DFT results

* C12H36Cl3CrO6S6 (R-3, #148): r²SCAN+rVV10 shifted to the HSE06 gap E_onset (direct absorption, α = 1/μm) 5.03 eV, calculated absorption edge offset above E_g 0.25 eV, E_onset (direct absorption, α = 10/μm) 5.84 eV, direct absorption coefficient at 589 nm 0.00 per μm, limiting efficiency of a 0.5-micrometre-thick solar cell based on the direct absorption spectrum 0.0 %
* W2N (P63/mmc): r²SCAN electrical resistivity along the a axis at 300 K 23 μΩ cm, electrical resistivity along the c axis at 300 K 20 μΩ cm [experiment: W2N (β, Fm-3m): resistivity = 71 μΩ cm (298 K)]
* Ga2InAs3 (P3m1, #156): r²SCAN minimum optical phonon frequency ω_min at the Γ point (imaginary modes negative) 46.52 1/cm, average lattice thermal conductivity at 300 K 20.33 W/(m·K), lattice thermal conductivity perpendicular to the c axis at 300 K 21.98 W/(m·K), c-axis κ_lat at 300 K 17.03 W/(m·K), average lattice thermal conductivity of the isotopically pure crystal at 300 K 20.55 W/(m·K)
* P-4m2 Si3Ge(112) [diamond structure (110)] on F-43m CuCl(110): HSE (remark: this method missed its lab check) conduction band discontinuity ΔE_c (positive if higher in Si3Ge) -0.97 eV